Computed values

With r2SCAN + spin-orbit coupling, we obtain for Ru3Fe [Pmm2] a Fe orbital moment for magnetization along the c axis of 0.055 μ_B.

With r2SCAN + spin-orbit coupling, we obtain for AlPdCoZr [F-43m] a Co orbital moment for magnetization along the c axis of 0.052 μ_B, a Pd orbital moment for magnetization along the c axis of 0.007 μ_B, a Co orbital magnetic moment (spin quantization axis along a) of 0.053 μ_B and a Pd orbital magnetic moment (spin quantization axis along a) of -0.001 μ_B.

Calculations on GdNaFr2Br6 [Fm-3m] with r2SCAN + spin-orbit coupling yield a Gd orbital magnetic moment (spin quantization axis along a) of 0.016 μ_B.

Calculations on ZnFeTi [I4mm] with r2SCAN + spin-orbit coupling yield a Ti orbital moment for magnetization along the c axis of -0.019 μ_B.

Calculations on GaPtNi2 [P4/mmm] with r2SCAN + spin-orbit coupling yield a Pt orbital moment for magnetization along the c axis of 0.022 μ_B and a Pt orbital magnetic moment (spin quantization axis along a) of 0.038 μ_B.

With r2SCAN + spin-orbit coupling, we obtain for GaFe2MoN [P4/mmm] a N orbital magnetic moment (spin quantization axis along a) of 0.000 μ_B.

Calculations on Ga8FeSc2 [P4/mmm] with r2SCAN + spin-orbit coupling yield a Fe orbital magnetic moment (spin quantization axis along a) of 0.054 μ_B.

Calculations on CuNiCo [P4/nmm] with r2SCAN + spin-orbit coupling yield a Co orbital moment for magnetization along the c axis of 0.074 μ_B, a Ni orbital moment for magnetization along the c axis of 0.037 μ_B, a Co orbital magnetic moment (spin quantization axis along a) of 0.070 μ_B and a Ni orbital magnetic moment (spin quantization axis along a) of 0.041 μ_B.

With r2SCAN + spin-orbit coupling, we obtain for Ir3MnCa2Si4 [P-4m2] a Mn orbital magnetic moment (spin quantization axis along a) of 0.039 μ_B.

Calculations on Al2IrCo2FeMn2 [P-4m2] with r2SCAN + spin-orbit coupling yield an Ir orbital magnetic moment (spin quantization axis along a) of -0.037 μ_B.

With r2SCAN + spin-orbit coupling, we obtain for Fe9Nb2Hf [R-3m] a Nb orbital moment for magnetization along the c axis of -0.017 μ_B.

With r2SCAN + spin-orbit coupling, we obtain for RhCoNb2 [P4/mmm] a Co orbital moment for magnetization along the c axis of 0.062 μ_B and a Co orbital magnetic moment (spin quantization axis along a) of 0.059 μ_B.